At the r2SCAN+rVV10 shifted to the HSE06 gap level, Cs₈As₂Se in Immm shows a refractive index n along [100] at λ = 589 nm of 2.80, a refractive index along the b axis at 589 nm of 2.62 and a RI at 589 nm (along c) of 3.38.
According to r2SCAN shifted to the HSE06 gap, NaLiPdO₂ in Imm2 has a refractive index n along [100] at λ = 589 nm of 2.22, a refractive index along the b axis at 589 nm of 1.96 and a RI at 589 nm (along c) of 2.13.
According to r2SCAN shifted to the HSE06 gap, CsLiZnS2 in I-4m2 has a refractive index at 589 nm (E ⊥ c) of 2.16 and a RI at 589 nm (along c) of 2.10.
According to r2SCAN+U+rVV10 shifted to the HSE06 gap, Cs₂Cu₂MnCl₆ in C2/m has a refractive index at 589 nm normal to the ab plane of 1.84, a refractive index along the b axis at 589 nm of 1.87 and a refractive index n along [100] at λ = 589 nm of 1.87.
At the r2SCAN+U shifted to the HSE06 gap level, CaMg14MnO16 in P4/mmm shows a refractive index at 589 nm (E ⊥ c) of 1.75 and a RI at 589 nm (along c) of 1.76.
At the r2SCAN+rVV10 shifted to the HSE06 gap level, Na₂AuTeI₆ in P1 shows an index of refraction at 589 nm along a principal axis tilted 57° from a of 1.83, a principal refractive index at 589 nm (26° from b) of 3.58 and a 589 nm refractive index for polarization 43° off the c-axis of 3.79.
According to r2SCAN shifted to the HSE06 gap, Mg₃Ti₂VN₆ in P-1 has a 589 nm refractive index for polarization 25° off the c-axis of 2.52, an index of refraction at 589 nm along a principal axis tilted 43° from a of 3.21 and an index of refraction at 589 nm along a principal axis tilted 48° from a of 3.46.
According to r2SCAN shifted to the HSE06 gap, TlV₂O₄(IO₃)₃ in Ima2 has a refractive index n along [100] at λ = 589 nm of 2.61, a refractive index along the b axis at 589 nm of 2.24 and a RI at 589 nm (along c) of 2.23.
At the r2SCAN+rVV10 shifted to the HSE06 gap level, InSeF in C2/m shows a 589 nm refractive index for polarization 24° off the c-axis of 2.24, a refractive index along the b axis at 589 nm of 2.56 and an index of refraction at 589 nm along a principal axis tilted 47° from a of 2.63.
According to r2SCAN+rVV10 shifted to the HSE06 gap, C₂H₁₀As₂N₂O₄ in C2/c has an index of refraction at 589 nm along a principal axis tilted 6° from a of 1.69, a refractive index at 589 nm nearly normal to the ab plane of 1.76 and a refractive index along the b axis at 589 nm of 1.76.
At the r2SCAN+rVV10 shifted to the HSE06 gap level, C14H16N2S2 in P21/c shows an index of refraction at 589 nm along a principal axis tilted 6° from a of 1.64, a refractive index along the b axis at 589 nm of 1.84 and a refractive index at 589 nm nearly normal to the ab plane of 2.16.
At the r2SCAN+rVV10 shifted to the HSE06 gap level, NH4CdBr3 in Pnma shows a refractive index n along [100] at λ = 589 nm of 1.93, a refractive index along the b axis at 589 nm of 1.95 and a RI at 589 nm (along c) of 1.91.
At the r2SCAN shifted to the HSE06 gap level, Pb2CdNpO6 in P21/c shows a refractive index at 589 nm normal to the ab plane of 2.35, a refractive index along the b axis at 589 nm of 2.40 and a refractive index n along [100] at λ = 589 nm of 2.44.
At the r2SCAN+rVV10 shifted to the HSE06 gap level, Al(OH)₂Cl·2H₂O in C2/c shows a refractive index along the b axis at 589 nm of 1.51, a 589 nm refractive index for polarization 7° off the c-axis of 1.52 and a refractive index at 589 nm for light polarized almost perpendicular to the bc plane of 1.55.
According to r2SCAN+rVV10 shifted to the HSE06 gap, Sr₂GaAlSe₅ in Cmc2₁ has a refractive index n along [100] at λ = 589 nm of 2.70, a refractive index along the b axis at 589 nm of 2.57 and a RI at 589 nm (along c) of 2.74.
According to r2SCAN shifted to the HSE06 gap, MgCd₃O₄ in Pmmm has a refractive index n along [100] at λ = 589 nm of 2.20, a refractive index along the b axis at 589 nm of 2.26 and a RI at 589 nm (along c) of 2.26.